{"formula": "orthorhombic Ga3AlSb2As2", "sg": "Fmm2, no. 42", "xc": "HSE06", "unit cell volume (32 atoms) [Å³]": 829.2, "volume per atom [Å³]": 25.91}
{"formula": "orthorhombic Rh4Hg2B3", "sg": "Pmm2, no. 25", "xc": "r2SCAN+rVV10", "unit cell volume (Z = 1) [Å³]": 116.9}
{"formula": "tetragonal ZnSn4SeTe4", "sg": "I4mm, no. 107", "xc": "PBE", "unit-cell volume (Z = 2) [Å³]": 607.3}
{"formula": "trigonal LaGdO2S", "sg": "P3m1, no. 156", "xc": "MACE-MPA-0 (machine-learned potential)", "unit cell volume [Å³]": 93.19, "number of atoms in the cell": 5}
{"formula": "cubic MgO2", "xc": "PBEsol+D3", "volume of the unit cell [Å³]": 113.8, "number of formula units Z": 4}
{"formula": "Cs3Nb2AsSe11", "sg": "Cc", "xc": "vdW-DF2", "volume of the conventional unit cell (68 atoms) [Å³]": 2402}
{"formula": "tetragonal RaCu6Sn2", "sg": "P4/mmm, no. 123", "xc": "r2SCAN", "unit-cell volume (9 atoms) [Å³]": 178.2}
{"formula": "triclinic Li10Be2O7", "sg": "P-1, no. 2", "xc": "PBE", "unit cell volume [Å³]": 160.0, "number of formula units Z": 1, "volume per atom [Å³]": 8.420}
{"formula": "cubic Co2Pd2O7", "sg": "Fd-3m, no. 227", "xc": "r2SCAN+U", "unit cell volume (88 atoms) [Å³]": 891.4}
{"formula": "triclinic Fe2P2O7", "sg": "P-1, no. 2", "xc": "HSE06", "cell volume (11 atoms) [Å³]": 126.2, "volume per atom [Å³]": 11.47}
{"formula": "rhombohedral Ba12RhAu6", "sg": "R-3, no. 148", "xc": "r2SCAN", "cell volume V (hexagonal axes) [Å³]": 2444, "number of atoms in the cell": 57, "volume per atom [Å³]": 42.88}
{"formula": "rhombohedral In3B3AlAs7", "sg": "R3m, no. 160", "xc": "MACE-MPA-0 (machine-learned potential)", "unit-cell volume (hexagonal axes) [Å³]": 921.4, "number of formula units Z": 3}
{"formula": "orthorhombic RhPt5", "sg": "Cmmm, no. 65", "xc": "HSE06", "unit-cell volume [Å³]": 178.4, "number of atoms in the cell": 12, "volume per atom [Å³]": 14.86}
{"formula": "triclinic LaCoN3", "sg": "P-1, no. 2", "xc": "SevenNet-0 (machine-learned potential)", "unit cell volume (10 atoms) [Å³]": 155.5}
{"formula": "orthorhombic GdCrS3", "sg": "Pnma, no. 62", "xc": "r2SCAN", "unit cell volume [Å³]": 368.8, "number of atoms in the cell": 20}
{"formula": "tetragonal Hg5Se4Te", "sg": "I-4m2, no. 119", "xc": "PBEsol+D3", "unit cell volume [Å³]": 597.4, "number of formula units Z": 2, "volume per atom [Å³]": 29.87}
{"formula": "kotulskite (PdTe)", "sg": "P63/mmc, no. 194", "xc": "N12", "unit cell volume (4 atoms) [Å³]": 83.70}
{"formula": "orthorhombic TiZr2Ta5Si4", "sg": "Cmm2, no. 35", "xc": "PBEsol", "cell volume (24 atoms) [Å³]": 393.5}
{"formula": "tetragonal Nd11Se8S8", "sg": "P-4, no. 81", "xc": "r2SCAN", "unit cell volume (27 atoms) [Å³]": 676.9}
{"formula": "trigonal Ca3Sb2", "sg": "P-3m1, no. 164", "xc": "PBEsol", "unit-cell volume [Å³]": 159.2, "number of formula units Z": 1, "volume per atom [Å³]": 31.83}
{"formula": "orthorhombic FrRbSb3", "sg": "Fmmm, no. 69", "xc": "r2SCAN+rVV10", "unit-cell volume (40 atoms) [Å³]": 1820}
{"formula": "monoclinic Cu3Au2Sn", "sg": "C2/m, no. 12", "xc": "PBEsol", "unit cell volume (Z = 2) [Å³]": 182.5}
{"formula": "orthorhombic CuAsO", "sg": "Pnma, no. 62", "xc": "LDA", "volume of the conventional unit cell (12 atoms) [Å³]": 168.1, "volume per atom [Å³]": 14.01}
{"formula": "orthorhombic Y3PdGe2", "sg": "Pnma, no. 62", "xc": "r2SCAN", "unit cell volume (Z = 4) [Å³]": 561.1}
{"formula": "Ta2As3P", "sg": "P1", "xc": "HSE06", "volume of the unit cell [Å³]": 103.4, "number of atoms in the cell": 6}
{"formula": "Zr2PtGeSi", "sg": "C2/m", "xc": "PBEsol", "cell volume V [Å³]": 342.6, "number of atoms in the cell": 20, "volume per atom [Å³]": 17.13}
{"formula": "KLaMo2O8", "sg": "I-4", "xc": "r2SCAN", "unit cell volume [Å³]": 355.0, "number of atoms in the cell": 24}
{"formula": "ZrMnRhGe", "sg": "F-43m", "xc": "PBEsol", "unit-cell volume [Å³]": 229.5, "number of formula units Z": 4, "volume per atom [Å³]": 14.35}
{"formula": "monoclinic Ge2Sb2Te5", "sg": "Cm, no. 8", "xc": "r2SCAN", "conventional cell volume [Å³]": 572.5, "number of atoms in the cell": 18}
{"formula": "orthorhombic Nb4Cu", "sg": "Fmmm, no. 69", "xc": "r2SCAN", "unit cell volume [Å³]": 335.9, "number of atoms in the cell": 20}
{"formula": "tetragonal ZrRh2Cu", "sg": "P4/mmm, no. 123", "xc": "HSE12s", "cell volume V (4 atoms) [Å³]": 58.50}
{"formula": "monoclinic TiBr4", "sg": "C2/c, no. 15", "xc": "r2SCAN+D3(BJ)", "unit cell volume [Å³]": 585.0, "number of atoms in the cell": 20, "volume per atom [Å³]": 29.25}